First-principles data

Within r2SCAN+SOC, Sc₄Co₂Ga₅ (#10) is found to have a spin contribution to the magnetization of 0.07 T.

NiPd₆Au₂ (#12) was studied in r2SCAN+SOC, where its spin contribution to the magnetization equals 0.22 T.

Within r2SCAN+SOC, VNiPt4 (Cmmm) is found to have a spin contribution to the magnetization of 0.14 T.

Fe₅Sn (#12) was studied in r2SCAN+SOC, where its spin contribution to the magnetization equals 1.92 T.

CrMn₃Ir₁₂ (#123) was studied in r2SCAN+SOC, where its spin contribution to the magnetization equals 0.20 T.

Within r2SCAN+SOC, Ti₂Ni₉Cu (#123) is found to have a spin contribution to the magnetization of 0.17 T.

Within r2SCAN+SOC, VSb₂F₈ (#15) is found to have a spin contribution to the magnetization of 0.18 T.

Within r2SCAN+SOC, MoMnIr₆ (#123) is found to have a spin contribution to the magnetization of 0.36 T.

FePt₂Cu₃ (#70) was studied in r2SCAN+SOC, where its spin contribution to the magnetization equals 0.52 T.

LaVOTe2 (C2/m) was studied in r2SCAN+SOC, where its spin contribution to the magnetization equals 0.22 T.

Zr₃Fe₈Si (#160) was studied in r2SCAN+SOC, where its spin contribution to the magnetization equals 1.08 T.

Fe(SeO₃)₂ (#14) was studied in r2SCAN+SOC, where its spin contribution to the magnetization equals 0.35 T.